Computed values

DFT (LDA) predicts that ZrCd3 in No. 221 has a unit-cell volume of 78.34 Å³ and a number of atoms in the cell of 4.

r²SCAN+rVV10 gives TmAgTe2 in I41/amd a unit-cell volume (Z = 4) of 452.3 Å³ and a volume per atom of 28.27 Å³.